First-principles data

P4_12_12 Ti5Si4(100)/P6_3mc InN(10-10) stack by r2SCAN+rVV10 -> shortest film–substrate distance 1.82 Å, interface dipole (ID) -0.61 eV